formula; symmetry; theory; remark; result; measured
La3RhAg2 intermetallic; Cmmm; r²SCAN; -; density 7.88 g/cc; -
Ag2AlO(BO3); P21/c; r²SCAN; -; "density 5.05 g/cc; formation energy with respect to competing phases 68 meV/atom; cohesive energy (E_coh) 5.23 eV atom⁻¹"; -
β-KSiH3; -; r²SCAN; -; "density 1.47 g/cc; formation energy with respect to competing phases 42 meV/atom; cohesive energy (E_coh) 2.69 eV atom⁻¹"; -
YZn4Ge2; Cmc21; r²SCAN; -; "density 6.37 g/cc; formation energy with respect to competing phases 138 meV/atom; cohesive energy (E_coh) 2.76 eV atom⁻¹; DOS at the Fermi level 0.27 per eV per atom"; -
strontium mercury scandium selenide Sr7HgSc16Se32; Cm; HSEsol; -; "density 4.55 g/cc; formation energy with respect to competing phases 33 meV/atom"; -
ScBC; P63/mmc; r²SCAN; -; "density 4.18 g/cc; formation energy with respect to competing phases 48 meV/atom; DOS at the Fermi level 0.12 per eV per atom"; -
strontium holmium rhenium oxide Sr2HoReO6; Fm-3m; r²SCAN; -; density 7.37 g/cc; -
lanthanum gallium phosphide La3GaP4; R-3m; r2SCAN+rVV10; -; "density 5.16 g/cc; formation energy with respect to competing phases 237 meV/atom; cohesive energy (E_coh) 4.99 eV atom⁻¹; DOS at the Fermi level 0.02 per eV per atom"; -
melt-quenched amorphous (HfO2)0.78(Sc2O3)0.22; -; r2SCAN+rVV10; a learned potential made the glass; density 7.64 g/cc; -
ordered Mg0.75Zn0.25Te; P-43m; r²SCAN; -; "density 4.154 g/cc; mean NN distance 2.720 angstrom; cell parameter a 6.377 angstrom; average of the 4 shortest interatomic distances from the Te site 2.762 angstrom"; -
stibiotantalite (TaSbO4); -; r2SCAN+rVV10; -; "density 7.63 g/cc; formation energy with respect to competing phases -40 meV/atom; cohesive energy (E_coh) 6.23 eV atom⁻¹"; density = 7.583 g/cm³ (stibiotantalite, synthetic, calculated from X-ray cell)
yttrium aluminum sulfide YAlS3; Pnma; r²SCAN; -; "density 3.34 g/cc; formation energy with respect to competing phases 141 meV/atom; cohesive energy (E_coh) 5.01 eV atom⁻¹"; -
Zn(OH)F; Pnma; r²SCAN; -; "density 4.54 g/cc; formation energy with respect to competing phases -28 meV/atom; cohesive energy (E_coh) 3.70 eV atom⁻¹"; -
barium tin oxide Ba2SnO3; P21/c; r²SCAN; -; "density 5.80 g/cc; formation energy with respect to competing phases 39 meV/atom; cohesive energy (E_coh) 5.05 eV atom⁻¹"; -
melt-quenched amorphous (Al2O3)0.399(SrO)0.601; -; r2SCAN+rVV10; a learned potential made the glass; "density 3.667 g/cc; tensile modulus 83.145 GPa; average cation coordination number 5.100; avg. bond length 2.216 angstrom; energy of formation -3.234 eV atom⁻¹"; -
amorphous As47Ge13Se40; -; r2SCAN+rVV10; a learned potential made the glass; "density 4.481 g/cc; tensile modulus 19.914 GPa; average coordination number 2.727; avg. bond length 2.442 angstrom; energy of formation -0.026 eV atom⁻¹"; -